CaKSb (space group P63/mmc, hexagonal); HSE06; calculated bandgap energy 0.9 eV